First-principles data

AlCsTe2 (C2, no. 5) by r2SCAN (remark: doubtful) => bulk elastic modulus 6 GPa
RuPS (P2_1/c, no. 14), F atom occupying a S lattice site by r2SCAN with HSE06 band edges => transition level ε(+/0) measured from the VBM 0.61 eV, transition level ε(+/0) measured down from the CBM 0.62 eV, transition level ε(0/-) measured from the VBM 0.94 eV, transition level ε(0/-) measured down from the CBM 0.29 eV
Li2NaSb3S6 (C2/m, no. 12) by r2SCAN => enthalpy of formation -0.73 eV per atom
Au4SrBaO8 (I-4, no. 82) by r2SCAN => enthalpy of formation -1.22 eV per atom
IrMgGe (Pnma, no. 62) by r2SCAN => volume-normalized absorption cross section of a small nanosphere in water (400–700 nm) 16 μm²/μm³, volume-normalized absorption cross section of a small nanosphere in water (700–1350 nm) 6.2 μm²/μm³
NpMnY2O8 (C2/m, no. 12) by r2SCAN shifted to the HSE06 gap => computed excess of the optical onset over the energy gap 0.30 eV, threshold energy for direct absorption of 10 per micrometer 3.48 eV, direct absorption coefficient at 589 nm 0.00 per μm, limiting efficiency of a 0.5-micrometre-thick solar cell based on the direct absorption spectrum 7.6 %
4H-SnSe2 (P63mc) by r2SCAN => NLO coefficient d_powder 48.8 pm/V, max. d_SHG (all polarizations parallel) 57.9 pm/V, Miller's delta 0.090 pm/V
In4ScY3 (P4/mmm, no. 123) by PBEsol (remark: without LO-TO splitting) => highest-frequency Γ mode without LO–TO splitting 189 1/cm
vanadium(IV) oxide (Pca2_1, no. 29) by r2SCAN+U => V-site Vzz 3.89 ×10²¹ V/m², V quadrupolar asymmetry parameter ηQ 0.73, magnitude of CQ(V) 4.89 MHz, position of the highest-frequency peak in the vanadium NQR spectrum 0.987 MHz
Fe6BSi2 (P-62m) by HSE06 => net magnetic moment μ 1.61 μ_B/atom
Fm-3m Ac(110) on P6/mmm LaCu2(10-11) by r2SCAN+rVV10 => work of separation W_sep 1.61 J/m^2, minimum distance across the interface d_min 2.93 Å, contact potential difference -0.36 eV
NpInNaS4 (Imma, no. 74) by r2SCAN+rVV10 => energy offset ΔE to the next same-spin valence band 0.00 eV
Ga4Au3La2Ge (P-4m2, no. 115) by r2SCAN => occupation n_4p per Ge atom 2.7, barycentre of the filled part of the Ge 4p band referenced to the Fermi energy -3.67 eV
Tm2BaS4 (Pnma, no. 62) by r2SCAN+rVV10 => Ba-site Vzz 4.79 ×10²¹ V/m², Ba quadrupolar asymmetry parameter ηQ 0.65, magnitude of CQ(Ba) 27.3 MHz, position of the highest-frequency peak in the barium NQR spectrum 14.6 MHz
silicon(IV) selenide (I4/mcm, no. 140), B atom occupying a Si lattice site by r2SCAN+rVV10 with HSE06 band edges => zero-phonon line (ZPL) for electron capture at q = 0 1.56 eV, Franck–Condon relaxation energy on electron trapping by the 0 charge state 0.13 eV, vertical emission energy for radiative electron capture by the 0 state 1.42 eV, PL FWHM (300 K, electron capture, initial charge 0) 0.20 eV
SnRuFeZr (F-43m, no. 216) by r2SCAN+rVV10 => mass density 9.58 g/cc, energy relative to competing phases 148 meV per atom, cohesive energy Ec 5.62 eV per atom, DOS(EF) 0.00 per eV per atom